monoclinic As1 B3 P2 (Cc); r2SCAN+rVV10; bulk modulus: 162 GPa
monoclinic Be2 Ge2 P3 Sb1 (C2); DFT-PBEsol; bulk modulus: 79 GPa